First-principles data

r2SCAN meta-GGA run on orthorhombic Sn₁₅Cu₄₈Cr (Fmm2), NM calculation finished: formation energy = 0.07 eV per atom
SCAN run on tetragonal NiTiZr (P4/nmm) (remark: doubtful: it includes the strain energy of another functional's geometry) finished: formation energy = -0.28 eV per atom
r2SCAN meta-GGA run on trigonal HfGa₅AcLa₄SrO₁₈ (P3) finished: formation energy = -3.06 eV per atom
r2SCAN meta-GGA run on triclinic WTe₃O₁₂ (P1̄) finished: formation energy = -1.26 eV per atom
PET-OMat-S (machine-learned potential) run on tetragonal Os₂Mg₂P (P4/mbm) finished: formation energy = -0.17 eV per atom
r2SCAN meta-GGA run on Cu₃Sb₀.₇₅As₀.₂₅S₄ (I4̄2m), substitutionally disordered alloy (remark: The semilocal gap was 0.08 eV narrower at other k-points than at the end members' valleys, so the gap is too wide by about that) finished: formation energy = -0.30 eV per atom
r2SCAN+rVV10 run on tuite (TCP) finished: formation energy = -3.19 eV per atom; vs lab value: Ca3(PO4)2 (phase not stated): formation enthalpy -4125 kJ/mol, or -3.289 eV/atom (298 K)
r2SCAN+U run on monoclinic Cu₂CeCsCl₈ (C2/m) finished: formation energy = -1.58 eV per atom
r2SCAN meta-GGA run on GaAl2Sb3 (P3m1), P3m1 order with 17% unlike pairs finished: formation energy = -0.24 eV per atom
AM05 run on K4Au4SnPb (C2) (remark: doubtful: it includes the strain energy of another functional's geometry) finished: formation energy = -0.19 eV per atom
DFT (PBEsol) run on trigonal Al₄NP₂As (P3m1) finished: formation energy = -0.51 eV per atom
r2SCAN meta-GGA run on ZrₓSi₁₋ₓO₂ (x = 0.925) (P2₁/c), substitutionally disordered alloy finished: formation energy = -3.63 eV per atom